DFT results

AMSET without the carriers' screening of phonons (r2SCAN's bands fitted to HSE06's, with spin-orbit coupling) predicts that YAgTe2 [P-42_1m, No. 113] has an electron mobility at 900 K (AMSET) of 11 cm²/(V s), a maximum n-type power factor at 900 K (AMSET) of 22.6 μW/(cm K²), a Seebeck coefficient calculated with AMSET at 900 K and an electron concentration of 10¹⁹ cm⁻³ of -483 μV K⁻¹, a maximum n-type thermoelectric figure of merit at 900 K for an assumed κL of 0.99, a second-best-axis μn at 900 K computed with AMSET of 6 cm²/(V s) and a Fröhlich scattering rate for electrons in the pristine material at 900 K of 256.9 per ps.
AMSET without the carriers' screening of phonons (r2SCAN's bands fitted to HSE06's, with spin-orbit coupling) gives In18O19 [Imm2, No. 44] (temperature: 900, bands: hse06, carriers: electrons, doping: 19) an electron mobility at 900 K (AMSET) of 28 cm²/(V s), a second-best-axis μn at 900 K computed with AMSET of 20 cm²/(V s), a Fröhlich scattering fraction for electrons in the impurity-free crystal at 900 K of 97 %, a Fröhlich scattering rate for electrons in the pristine material at 900 K of 250.8 per ps, an electron mobility at n = 10¹⁹ cm⁻³ and 900 K (AMSET) of 25 cm²/(V s) and an electrical conductivity at an electron concentration of 10¹⁹ cm⁻³ and 900 K (AMSET) of 40 S/cm.